UNCl (C2/m, monoclinic) by HSE06 => calculated minimum direct band gap 1.37 eV